## La<sub>2</sub>TiAu<sub>3</sub>Al<sub>4</sub> (No. 115)
DFT (r2SCAN) results
field gradient's asymmetry (La): 1
quadrupole coupling size (La): 29.9 MHz
highest NQR line (La): 5.72 MHz
field gradient Vzz (Ti): -2.83 ×10²¹ V/m²
field gradient's asymmetry (Ti): 0.00

## CaMg<sub>5</sub> (No. 216)
DFT (r2SCAN) results
states at the Fermi level: 0.41 per eV per atom

## SrGa2O4 (P21/c), (010) surface, ending in O over 2 O, from the bulk band edges
DFT (r2SCAN) results
surface electron affinity: 3.78 eV

## BiFeOTe2 (P1)
DFT (r2SCAN) results
elastic constant (C45): 2.3 GPa
elastic constant (C46): -2.5 GPa
elastic constant (C56): -0.5 GPa

## CaMn<sub>4</sub>Ge<sub>6</sub> (No. 121), (0 0 1)-oriented surface, t<sub>film</sub> = 4.4 Å
PBEsol+DMFT results
largest lasting moment of a d shell in the paramagnet: 2.670 μB
largest instantaneous moment of a d shell: 3.065 μB

## K2Ta4O11 (R-3c), at 300 K
DFT (r2SCAN) results
lattice thermal conductivity within one 100 nm grain (a): 1.5 W/(m K)
lattice thermal conductivity within one 100 nm grain (b): 1.5 W/(m K)
lattice thermal conductivity within one 100 nm grain (c): 2.1 W/(m K)

## RhSnS (No. 14), electrons
r2SCAN + spin-orbit coupling results
remark: The undoped crystal's own electrons and holes change the coefficient by 10 μV/K or more up to 10¹⁹ per cm³ at 300 K, up to 10²⁰ at 600 K and up to 10²¹ at 900 K, and the second set's often at heavier doping and lower temperature too. Those values, of which some even have their sign reversed, hang on the gap, and on giving electrons and holes the same relaxation time. r2SCAN usually makes a gap too narrow. HSE06 gives these bands a gap of 0.53 eV
Seebeck coefficient at 900 K (doping 1e+18 per cm³): 135 μV/K
Seebeck coefficient at 900 K (doping 1e+19 per cm³): 123 μV/K
Seebeck coefficient at 900 K (doping 1e+20 per cm³): -18 μV/K
Seebeck coefficient at 900 K (doping 1e+21 per cm³): -188 μV/K

## KLiSnF4 (P21/m)
DFT (r2SCAN) results
hole mass (along b): 0.82 m_e
hole mass (at 5° from a): 2.8 m_e
hole mass (at 5° from the normal to the ab plane): 29 m_e

## Li4CuTeO6 (C2)
r2SCAN+U results
mean Bader basin volume (Li): 3.0 Å³
mean Bader basin volume (Cu): 9.0 Å³
mean Bader basin volume (Te): 8.3 Å³
mean Bader basin volume (O): 13.7 Å³

## La<sub>6</sub>RuRhIn<sub>2</sub> (No. 148)
DFT (r2SCAN) results
mean Bader basin volume (La): 27.7 Å³
mean Bader basin volume (Ru): 27.7 Å³
mean Bader basin volume (Rh): 28.3 Å³
mean Bader basin volume (In): 52.2 Å³

## Cs<sub>4</sub>InBr<sub>5</sub> (No. 79)
r2SCAN+rVV10 results
electron density of states mass: 3.6 m_e
effective density of conduction states at 300 K: 1.7e+20 per cm³
distance to the next conduction band: 0.40 eV
hole mass: 1.8 m_e
hole density of states mass: 5.1 m_e
effective density of valence states at 300 K: 2.9e+20 per cm³

## FeInZrSe3 (Cmcm)
DFT (r2SCAN) results
field gradient Vzz (Fe): 3.24 ×10²¹ V/m²
field gradient's asymmetry (Fe): 0.16
field gradient Vzz (In): 1.69 ×10²¹ V/m²
field gradient's asymmetry (In): 0.44
quadrupole coupling size (In): 31.5 MHz
highest NQR line (In): 5.17 MHz

## CrIrCo (No. 11)
MACE-MPA-0 (machine-learned potential) results
shear modulus (Hill average): 134.0 GPa
Young's modulus (Hill average): 340.8 GPa
highest zone-centre vibration of the computed cell: 214.9 cm⁻¹
Poisson's ratio (Hill average): 0.271
longitudinal speed of sound in a polycrystal: 5.538 km/s
transverse speed of sound in a polycrystal: 3.103 km/s

## 2H-tungsten ditelluride
AFQMC on cohesion (against r2SCAN+rVV10) results
correction by AFQMC to the cohesive energy: 0.15 eV per atom

## Y<sub>4</sub>AuZn (No. 123)
MACE-MPA-0 (machine-learned potential) results
lowest optical phonon at the zone centre (negative if imaginary): 47.21 cm⁻¹

## Cu<sub>2</sub>In<sub>2</sub>SeS<sub>3</sub> (No. 5)
GW (G0W0 from HSE06) results
quasiparticle weight at valence top: 0.75
quasiparticle weight at conduction bottom: 0.80